Simulation summary

Ru₃Al₂Sn (P-3m1) by MACE-MPA-0 (machine-learned potential) -> conventional cell volume (6 atoms) 88.14 Å³
Mg3Au2Hg (P4/mmm) by DFT-r2SCAN -> volume of the unit cell 110.8 Å³, number of formula units Z 1
FeNi (R-3m) by MEAM (force field) -> unit cell volume (hexagonal axes) 68.78 Å³, number of formula units Z 3
ringwoodite (magnesium orthosilicate) by DFT-r2SCAN -> conventional cell volume (Z = 8) 523.6 Å³
Mg₂ZnO₃ (Cmcm) by rigid-ion Morse (force field) -> volume of the unit cell (24 atoms) 266.8 Å³, volume per atom 11.12 Å³
Pm₃₁CdN₃₁S (Cm) by HSEsol -> cell volume 2086 Å³, number of formula units Z 2
CrFe₂SnGe₂ (Cmmm) by DFT-r2SCAN -> unit cell volume 191.2 Å³, number of formula units Z 2
Li3Mn4CoO8 (C2/m) by PBE+U -> unit-cell volume (Z = 2) 311.0 Å³, volume per atom 9.720 Å³
Ta₃Ag (Cmmm) by TM -> unit cell volume 140.5 Å³, number of atoms in the cell 8
InGa₂TeSe₂ (Cm) by r²SCAN+D3(BJ) -> conventional cell volume (Z = 4) 675.9 Å³
MgLaScIn (F-43m) by r²SCAN+rVV10 -> unit cell volume 421.5 Å³, number of atoms in the cell 16
Hf₂TiS₃ (P-62c) by DFT-HSE06 -> conventional cell volume 195.6 Å³, number of formula units Z 2, volume per atom 16.30 Å³
MgNbOsGa (F-43m) by DFT-r2SCAN -> unit cell volume 246.3 Å³, number of atoms in the cell 16, volume per atom 15.39 Å³
Hf₂Ni₃Si (P6₃/mmc) by DFT-PBE -> unit cell volume (Z = 2) 166.9 Å³, volume per atom 13.91 Å³
ScMo₂Al₄ (I4/mmm) by MS0 -> unit-cell volume 231.7 Å³, number of atoms in the cell 14
TmFe₈CoGe₂ (I4₁/amd) by DFT-PBE -> volume of the unit cell 636.5 Å³, number of atoms in the cell 48
CaPS₃ (R-3) by r²SCAN+D4 -> unit cell volume (hexagonal axes, 30 atoms) 713.0 Å³, volume per atom 23.77 Å³
Ga₂Al₃As₄Sb (Imm2) by GFN1-xTB (tight binding) -> volume of the unit cell (20 atoms) 468.5 Å³
As2S3O12 (P21/c) by r²SCAN+rVV10 -> unit cell volume 926.2 Å³, number of formula units Z 4
Na₄LiH₅ (I4/mmm) by DFT-r2SCAN -> volume of the conventional unit cell (20 atoms) 255.8 Å³
Er₄Sb₃ (I-43d) by r²SCAN+rVV10 -> volume of the conventional unit cell (Z = 4) 740.9 Å³
ScNb5C6 (C2/m) by DFT-PBEsol -> unit cell volume 266.6 Å³, number of atoms in the cell 24
Cs₂SrCaBr₆ (C2/m) by optB86b-vdW -> cell volume 729.4 Å³, number of formula units Z 2
GdAg₈Hg₁₅ZnB₇Se₃₂ (P-4) by DFT-r2SCAN -> volume of the conventional unit cell (64 atoms) 1571 Å³, volume per atom 24.55 Å³
C₁₂H₁₆Br₂CuN₂O₃ (P-1) by r²SCAN+rVV10 -> unit cell volume (72 atoms) 764.6 Å³
GeSi₃ (P-4m2) by DFT-PBE -> conventional cell volume (4 atoms) 84.58 Å³
RbBrCl (I4/mmm) by r²SCAN+rVV10 -> unit cell volume (Z = 4) 423.8 Å³
SeO2 (P21) by r²SCAN+rVV10 -> volume of the unit cell (Z = 2) 91.56 Å³
IrNi₂MgB (P4/mmm) by HSEsol -> unit cell volume 58.63 Å³, number of formula units Z 1
NiTi(OH)₆ (R3) by r²SCAN+U+rVV10 -> unit cell volume (hexagonal axes, Z = 3) 320.9 Å³, volume per atom 7.640 Å³
La₅Se₅S₂ (C2/m) by r²SCAN+rVV10 -> conventional cell volume 694.1 Å³, number of formula units Z 2
Ba2Ca4HfO8 (I4/mmm) by DFT-r2SCAN -> cell volume 509.7 Å³, number of atoms in the cell 30